Calculated properties

orthorhombic Li4 O4 Ti1 (Cmcm) / HSE06 / unit cell volume (Z = 4): 355.0 Å³
orthorhombic Au3 Ba1 Cs1 (Cmcm) / PBEsol / unit cell volume (20 atoms): 618.0 Å³
Ge4Te3Se (Pm-3m) / rev-vdW-DF2 / unit cell volume: 206.2 Å³ / number of formula units Z: 1
orthorhombic Ca2 Cu3 O5 (Cmmm) / r2SCAN+U / unit cell volume: 235.6 Å³ / number of formula units Z: 2
triclinic C9H11NO3 (P1) / r2SCAN+D3(BJ) / unit cell volume (Z = 1): 214.9 Å³
Mo3Se2S4 (P-62m) / r2SCAN+rVV10 / unit cell volume (9 atoms): 187.5 Å³
NaMgF3 (Pnma) / HSEsol / unit cell volume (Z = 4): 219.6 Å³
orthorhombic Pt1 Ru1 S4 (Cmmm) / PET-OMat-S (machine-learned potential) / unit cell volume (12 atoms): 218.9 Å³ / volume per atom: 18.25 Å³
In3AlSb4 (Pmm2) / PBEsol / unit cell volume (8 atoms): 264.9 Å³
monoclinic Na2 Te5 (C2/m) / r2SCAN / unit cell volume (14 atoms): 479.7 Å³ / volume per atom: 34.26 Å³
hexagonal C2 Nb1 Ta1 (P63/mmc) / r2SCAN / unit cell volume (8 atoms): 89.20 Å³ / volume per atom: 11.15 Å³
tetragonal Cu1 Fe1 Pt6 (I4/mmm) / PBEsol / unit cell volume: 227.3 Å³ / number of atoms in the cell: 16 / volume per atom: 14.20 Å³
cubic Co3 W1 (Pm-3n) / PBEsol / unit cell volume (Z = 2): 93.13 Å³
tetragonal Cl2 Mg1 (P42/mnm) / PET-OMAD-S (machine-learned potential) / unit cell volume: 129.4 Å³ / number of formula units Z: 2 / volume per atom: 21.57 Å³
trigonal Al1 In1 N4 Sc2 (P3m1) / PBE / unit cell volume (16 atoms): 223.0 Å³
trigonal Mo1 O9 Sr3 Y2 (P-3m1) / HSE06 / unit cell volume: 221.9 Å³ / number of atoms in the cell: 15
monoclinic Cr1 Li3 O6 V2 (C2/m) / r2SCAN / unit cell volume (24 atoms): 210.2 Å³ / volume per atom: 8.760 Å³
trigonal Ni1 Sc3 Zn2 (P-3m1) / MS-B86bl / unit cell volume (Z = 1): 106.7 Å³
rhombohedral In2 P1 Te1 (R-3m) / PBE / unit cell volume (hexagonal axes, Z = 3): 306.3 Å³
Zr3Ta3NiGe2 (P-62m) / PBEsol / unit cell volume (9 atoms): 157.6 Å³
tetragonal Ca1 Co2 P2 (I4/mmm) / r2SCAN / unit cell volume (Z = 2): 140.5 Å³
FeGeO2 (Cm) / r2SCAN+rVV10 / unit cell volume (16 atoms): 192.6 Å³
hexagonal Ni1 Sb2 W1 (P63/mmc) / mBEEF / unit cell volume (8 atoms): 144.9 Å³
rhombohedral Cl2 K1 Na1 (R-3m) / r2SCAN+rVV10 / unit cell volume (hexagonal axes): 306.6 Å³ / number of formula units Z: 3 / volume per atom: 25.55 Å³
rock-salt ErSb / r2SCAN+rVV10 / unit cell volume (Z = 4): 227.7 Å³ / volume per atom: 28.46 Å³
tetragonal F7 K3 Zn2 (I4/mmm) / PBE / unit cell volume: 367.4 Å³ / number of atoms in the cell: 24
RuAl (R-3m) / PBEsol / unit cell volume (hexagonal axes, 6 atoms): 79.08 Å³
tetragonal Ce1 Ge2 Mg1 Pd1 (I-4m2) / r2SCAN / unit cell volume (10 atoms): 197.6 Å³
body-centered cubic K / AM05 / unit cell volume: 148.3 Å³ / number of atoms in the cell: 2
tetragonal Ba1 P2 Pd2 (I4/mmm) / PET-OMAD-S (machine-learned potential) / unit cell volume (Z = 2): 183.7 Å³
triclinic Ga3 In3 S1 Se2 Te3 (P1) / LDA (remark: doubtful: it relaxed to a cell whose proportions differ from the given one's by over 8%) / unit cell volume: 318.6 Å³ / number of formula units Z: 1
Sr3FeVReO9 (P-3m1) / r2SCAN / unit cell volume: 357.9 Å³ / number of atoms in the cell: 30 / volume per atom: 11.93 Å³